{"formula": "LaTiN₂", "sg": "P4/nmm", "xc": "r²SCAN", "unit cell volume (Z = 2) [Å³]": 114.8, "volume per atom [Å³]": 14.35}